| Formula | Symmetry | Case | Functional | Result |
|---|---|---|---|---|
| K₂SnH₆ | P3̄m1 | - | PET-OMat-S+D3(BJ) (machine-learned potential) | VRH shear modulus G 13.56 GPa; Young's modulus E in the Hill approximation 33.29 GPa; elastic stiffness c11 42.30 GPa; elastic stiffness c12 11.71 GPa; elastic stiffness c13 9.99 GPa; elastic stiffness c33 36.08 GPa |
| Ba₃Cu₄Sb₄ | C2/m | - | MACE-MPA-0 (machine-learned potential) | VRH shear modulus G 23.37 GPa; Young's modulus E in the Hill approximation 59.39 GPa; νH 0.271; polycrystalline longitudinal elastic wave velocity vl 3.409 km/s; polycrystalline shear wave velocity 1.912 km/s; Debye temperature from elastic wave velocities 210.6 K |
| TaZrCoSi₂ | C2/m | - | PET-OMat-S (machine-learned potential) | VRH shear modulus G 105.9 GPa; Young's modulus E in the Hill approximation 265.3 GPa; νH 0.252; polycrystalline longitudinal elastic wave velocity vl 6.120 km/s; polycrystalline shear wave velocity 3.523 km/s; Debye temperature from elastic wave velocities 471.6 K |
| Rb3AsO4 | P63 | - | PBEsol | VRH shear modulus G 3.56 GPa; Young's modulus E in the Hill approximation 9.48 GPa; elastic stiffness c11 11.10 GPa; elastic stiffness c12 7.24 GPa; elastic stiffness c13 8.84 GPa |
| V₂TiTa₂C₅ | R3m | - | SevenNet-l3i5 (machine-learned potential) | VRH shear modulus G 158.7 GPa; Young's modulus E in the Hill approximation 403.2 GPa; elastic stiffness c11 503.8 GPa; elastic stiffness c12 187.2 GPa; elastic stiffness c13 200.2 GPa; elastic stiffness c33 450.8 GPa |
| PbO | Fm3̄m | - | N12 | VRH shear modulus G 38.23 GPa; Young's modulus E in the Hill approximation 101.3 GPa; elastic stiffness c11 166.9 GPa; elastic stiffness c12 61.47 GPa; elastic stiffness c44 30.77 GPa; νH 0.325 |
| MgHgGe₂As₄ | I4̄ | - | PBEsol | VRH shear modulus G 25.99 GPa; Young's modulus E in the Hill approximation 67.94 GPa; elastic stiffness c11 84.57 GPa; elastic stiffness c12 47.81 GPa; elastic stiffness c13 47.43 GPa; elastic stiffness c33 75.06 GPa |
| ZrTi2NbN4 | R3m | - | PET-OMAD-S (machine-learned potential) | VRH shear modulus G 143.5 GPa; Young's modulus E in the Hill approximation 364.3 GPa; elastic stiffness c11 437.6 GPa; elastic stiffness c12 146.7 GPa; elastic stiffness c13 200.0 GPa; elastic stiffness c33 399.5 GPa |
| CdGaSbSe | R3m | - | PBEsol | VRH shear modulus G 23.39 GPa; Young's modulus E in the Hill approximation 61.05 GPa; elastic stiffness c11 88.25 GPa; elastic stiffness c12 35.04 GPa; elastic stiffness c13 31.19 GPa; elastic stiffness c33 99.46 GPa |
| Hg₄TeS₃ | P4̄3m | - | PET-OMat-S+D3(BJ) (machine-learned potential) | VRH shear modulus G 13.03 GPa; Young's modulus E in the Hill approximation 35.96 GPa; highest Γ-point phonon frequency of the simulation cell 244.0 cm-1; energy of mixing ΔE_mix (reference states: HgTe and HgS, both in space group F4̄3m) 18.85 meV per atom; νH 0.379; polycrystalline longitudinal elastic wave velocity vl 2.976 km/s |
| DyCoAl₂ | Cmcm | - | PET-OMat-S (machine-learned potential) | VRH shear modulus G 42.37 GPa; Young's modulus E in the Hill approximation 109.6 GPa; νH 0.293; polycrystalline longitudinal elastic wave velocity vl 4.725 km/s; polycrystalline shear wave velocity 2.554 km/s; Debye temperature from elastic wave velocities 326.2 K |
| In₄Sb₃P | Cm | - | PET-MAD-S 1.6 (machine-learned potential) | VRH shear modulus G 21.25 GPa; Young's modulus E in the Hill approximation 55.41 GPa; highest Γ-point phonon frequency of the simulation cell 280.8 cm-1; energy of mixing ΔE_mix (reference states: InSb and InP, both in space group P63mc) 40.41 meV per atom; νH 0.303; estimated Vickers hardness (empirical correlation) 3.209 GPa |
| RbZnBiF₆ | P312 | - | PET-MAD-S 1.6 (machine-learned potential) | VRH shear modulus G 9.82 GPa; Young's modulus E in the Hill approximation 26.53 GPa; elastic stiffness c11 56.90 GPa; elastic stiffness c12 40.70 GPa; elastic stiffness c13 19.01 GPa; elastic stiffness c33 27.90 GPa |
| CuGeAsTe | R3m | - | PET-OMAD-S (machine-learned potential) | VRH shear modulus G 16.58 GPa; Young's modulus E in the Hill approximation 45.59 GPa; elastic stiffness c11 81.37 GPa; elastic stiffness c12 57.83 GPa; elastic stiffness c13 41.89 GPa; elastic stiffness c33 101.2 GPa |
| Cd₃Hg₂S₄Te | Imm2 | - | N12 | VRH shear modulus G 16.59 GPa; Young's modulus E in the Hill approximation 45.07 GPa; νH 0.358; polycrystalline longitudinal elastic wave velocity vl 3.500 km/s; polycrystalline shear wave velocity 1.645 km/s; Debye temperature from elastic wave velocities 183.9 K |
| Mn5Fe3 | R32 | - | MEAM (force field) | VRH shear modulus G 64.21 GPa; Young's modulus E in the Hill approximation 167.4 GPa; highest Γ-point phonon frequency of the simulation cell 298.9 cm-1; νH 0.303; polycrystalline longitudinal elastic wave velocity vl 5.530 km/s; polycrystalline shear wave velocity 2.938 km/s |
| Al2AsSb | P-4m2 | - | PET-OMAD-S (machine-learned potential) | VRH shear modulus G 32.60 GPa; Young's modulus E in the Hill approximation 82.31 GPa; elastic stiffness c11 107.4 GPa; elastic stiffness c12 23.25 GPa; elastic stiffness c13 43.15 GPa; elastic stiffness c33 86.15 GPa |
| LiTaRuGe | F-43m | - | PET-MAD-S 1.6+D3(BJ) (machine-learned potential) | VRH shear modulus G 77.67 GPa; Young's modulus E in the Hill approximation 205.0 GPa; elastic stiffness c11 244.1 GPa; elastic stiffness c12 162.3 GPa; elastic stiffness c44 119.2 GPa; νH 0.320 |
| ZnPdP | F4̄3m | - | MACE-MPA-0 (machine-learned potential) | VRH shear modulus G 5.68 GPa; Young's modulus E in the Hill approximation 16.73 GPa; elastic stiffness c11 107.7 GPa; elastic stiffness c12 95.76 GPa; elastic stiffness c44 5.50 GPa; νH 0.472 |
| Cu₂TlAlTe₄ | I4̄2m | - | PBEsol | VRH shear modulus G 20.36 GPa; Young's modulus E in the Hill approximation 53.92 GPa; elastic stiffness c11 67.73 GPa; elastic stiffness c12 41.55 GPa; elastic stiffness c13 43.18 GPa; elastic stiffness c33 69.05 GPa |
| Ba3GaO | Pm-3m | - | MACE-MPA-0 (machine-learned potential) | VRH shear modulus G 17.12 GPa; Young's modulus E in the Hill approximation 43.34 GPa; elastic stiffness c11 54.39 GPa; elastic stiffness c12 19.05 GPa; elastic stiffness c44 16.76 GPa; νH 0.266 |
| ZrNi₂Si₂ | I4/mmm | 7.5 GPa | PET-OMAD-S (machine-learned potential) | VRH shear modulus G 75.30 GPa; Young's modulus E in the Hill approximation 200.8 GPa; elastic stiffness c11 269.0 GPa; elastic stiffness c12 141.2 GPa; elastic stiffness c13 176.3 GPa; elastic stiffness c33 286.9 GPa |
| Nb₅VCN₅ | P3m1 | - | PET-OMat-S (machine-learned potential) | VRH shear modulus G 194.5 GPa; Young's modulus E in the Hill approximation 480.7 GPa; elastic stiffness c11 546.6 GPa; elastic stiffness c12 166.1 GPa; elastic stiffness c13 151.7 GPa; elastic stiffness c33 714.4 GPa |
| FeSn₄ | P4/mcc | - | MACE-MPA-0 (machine-learned potential) | VRH shear modulus G 12.49 GPa; Young's modulus E in the Hill approximation 33.98 GPa; elastic stiffness c11 53.66 GPa; elastic stiffness c12 24.07 GPa; elastic stiffness c13 37.84 GPa; elastic stiffness c33 69.57 GPa |
| Ba₄PdPt₃Te₄ | C2 | - | r2SCAN | VRH shear modulus G 25.04 GPa; Young's modulus E in the Hill approximation 66.30 GPa; highest Γ-point phonon frequency of the simulation cell 162.3 cm-1; energy of mixing ΔE_mix (reference states: BaPdTe and BaPtTe, both in space group I41md) 1.008 meV per atom; νH 0.324; polycrystalline longitudinal elastic wave velocity vl 3.408 km/s |
| NdAlSiGe | P3m1 | - | MACE-MPA-0 (machine-learned potential) | VRH shear modulus G 29.34 GPa; Young's modulus E in the Hill approximation 77.71 GPa; highest Γ-point phonon frequency of the simulation cell 336.2 cm-1; energy of mixing ΔE_mix (reference states: NdAlSi₂ and NdAlGe₂, both in space group P3̄m1) 8.614 meV per atom; νH 0.325; polycrystalline longitudinal elastic wave velocity vl 4.641 km/s |
| Hf₃NbMn₄ | Pmmm | - | MACE-MPA-0 (machine-learned potential) | VRH shear modulus G 81.96 GPa; Young's modulus E in the Hill approximation 208.5 GPa; νH 0.272; polycrystalline longitudinal elastic wave velocity vl 4.798 km/s; polycrystalline shear wave velocity 2.686 km/s; Debye temperature from elastic wave velocities 357.0 K |
| ScIn₂Ga₃N₆ | P3m1 | - | PBEsol | VRH shear modulus G 65.81 GPa; Young's modulus E in the Hill approximation 173.2 GPa; elastic stiffness c11 252.7 GPa; elastic stiffness c12 109.8 GPa |
| Ag₄InSn₃Sb₄ | Pm | - | PET-OMAD-S (machine-learned potential) | VRH shear modulus G 10.37 GPa; Young's modulus E in the Hill approximation 29.64 GPa; highest Γ-point phonon frequency of the simulation cell 158.9 cm-1; energy of mixing ΔE_mix (reference states: AgInSb and AgSnSb, both in space group Ima2) 0.327 meV per atom; νH 0.429; polycrystalline longitudinal elastic wave velocity vl 3.154 km/s |
| ZrTiMo₂C₄ | C2/m | - | PET-OMat-S (machine-learned potential) | VRH shear modulus G 176.6 GPa; Young's modulus E in the Hill approximation 435.4 GPa; νH 0.233; polycrystalline longitudinal elastic wave velocity vl 8.400 km/s; polycrystalline shear wave velocity 4.955 km/s; Debye temperature from elastic wave velocities 736.3 K |
| MnMoFe2As4 | Pm | - | PET-OMat-S (machine-learned potential) | VRH shear modulus G 69.13 GPa; Young's modulus E in the Hill approximation 176.1 GPa; νH 0.274; polycrystalline longitudinal elastic wave velocity vl 5.309 km/s; polycrystalline shear wave velocity 2.963 km/s; Debye temperature from elastic wave velocities 399.8 K |
| Sr₂BN₂I | R3̄m | - | PBEsol | VRH shear modulus G 16.38 GPa; Young's modulus E in the Hill approximation 43.98 GPa; elastic stiffness c11 80.71 GPa; elastic stiffness c12 36.46 GPa; elastic stiffness c13 28.14 GPa |